First-principles data

GeY2Zn (P21/m) | r2SCAN meta-GGA | elastic constant C11: 144 GPa | elastic constant C12: 36.8 GPa | elastic constant C13: 48.4 GPa | elastic constant C22: 145 GPa | elastic constant C23: 49.4 GPa | elastic constant C33: 115 GPa
Ni2SbO3 (P-1) | r2SCAN+U | elastic constant C11: 167 GPa | elastic constant C12: 76.1 GPa | elastic constant C13: 50.3 GPa | elastic constant C22: 204 GPa | elastic constant C23: 68.0 GPa | elastic constant C33: 182 GPa
AlIn3La2 (Fmmm) | r2SCAN meta-GGA | elastic constant C11: 49.3 GPa | elastic constant C12: 48.6 GPa | elastic constant C13: 47.1 GPa | elastic constant C22: 121 GPa | elastic constant C23: 33.0 GPa | elastic constant C33: 130 GPa
B4CO4 (I-4) | r2SCAN meta-GGA | elastic constant C11: 516 GPa | elastic constant C12: 164 GPa | elastic constant C13: 140 GPa | elastic constant C33: 482 GPa | elastic constant C44: 289 GPa | elastic constant C66: 280 GPa
CaNiO6Si2 clinopyroxene | r2SCAN+U | elastic constant C44: 74.8 GPa | elastic constant C55: 55.0 GPa | elastic constant C66: 74.6 GPa | elastic constant C15: 20.9 GPa | elastic constant C25: 12.8 GPa | elastic constant C35: 23.8 GPa
Al4Cr2O12Zn3 (C2/m) | r2SCAN+U | elastic constant C11: 374 GPa | elastic constant C12: 106 GPa | elastic constant C13: 140 GPa | elastic constant C22: 355 GPa | elastic constant C23: 149 GPa | elastic constant C33: 348 GPa
Bi2Cu3O8 (P21/c) | r2SCAN meta-GGA | elastic constant C46: -1.8 GPa
AgAlO7P2 (P21/c) | r2SCAN meta-GGA | elastic constant C11: 220 GPa | elastic constant C12: 79.4 GPa | elastic constant C13: 76.6 GPa | elastic constant C22: 144 GPa | elastic constant C23: 74.1 GPa | elastic constant C33: 210 GPa
C15H22O3 (P1) | r2SCAN+rVV10 | elastic constant C11: 20.2 GPa | elastic constant C12: 6.3 GPa | elastic constant C13: 11.2 GPa | elastic constant C22: 21.7 GPa | elastic constant C23: 5.7 GPa | elastic constant C33: 23.5 GPa
Lu2O11Te4 (C2/c) | r2SCAN meta-GGA | elastic constant C11: 168 GPa | elastic constant C12: 37.1 GPa | elastic constant C13: 47.9 GPa | elastic constant C22: 141 GPa | elastic constant C23: 46.2 GPa | elastic constant C33: 82.6 GPa
Ca2Se3Y (P-3m1) | r2SCAN+rVV10 | elastic constant C11: 117 GPa | elastic constant C12: 30.9 GPa | elastic constant C13: 43.1 GPa | elastic constant C33: 106 GPa | elastic constant C44: 54.9 GPa | elastic constant C14: 18.4 GPa
KHCO3 (P21/c) | r2SCAN+rVV10 | elastic constant C46: -3.0 GPa